Calculated properties

formula, space group, theory, result
CuAu₃Al₂, "Pmc2₁, no. 26", DFT (r2SCAN), conventional cell volume (12 atoms) 187.2 Å³
LiBa₂CuP₂, "P6̄m2, no. 187", DFT (r2SCAN), cell volume V (6 atoms) 146.2 Å³
Pt₂Al₃, "P3̄m1, no. 164", DFT (PBEsol), unit cell volume (Z = 1) 79.32 Å³; volume per atom 15.86 Å³
CoAgAl, "P3m1, no. 156", CHGNet 0.3.0 (machine-learned potential), conventional cell volume 43.67 Å³; number of formula units Z 1
ScTaN₂, "P6₃/mmc, no. 194", DFT (r2SCAN), unit cell volume (8 atoms) 85.68 Å³
orthorhombic SiS₂, -, HSE06+D3, cell volume V 278.6 Å³; number of formula units Z 4
B2 CaO, -, rigid-ion Morse (force field), volume of the unit cell 23.92 Å³; number of formula units Z 1; volume per atom 11.96 Å³
SnSeTe, "P2₁/m, no. 11", r2SCAN+rVV10, unit cell volume (Z = 2) 176.8 Å³
AuAg₂Zn, "I4̄m2, no. 119", DFT (PBEsol), cell volume (Z = 2) 128.4 Å³; volume per atom 16.05 Å³
Gd₃SbO₇, "Cmcm, no. 63", DFT (r2SCAN), cell volume V (Z = 4) 603.2 Å³; volume per atom 13.71 Å³
NiIn₂O₄, "I4/mmm, no. 139", PET-OMat-S (machine-learned potential), unit-cell volume 166.5 Å³; number of atoms in the cell 14
Mg₄Ir₇Ge₆, "Im3̄m, no. 229", DFT (r2SCAN), volume of the unit cell (Z = 2) 529.7 Å³; volume per atom 15.58 Å³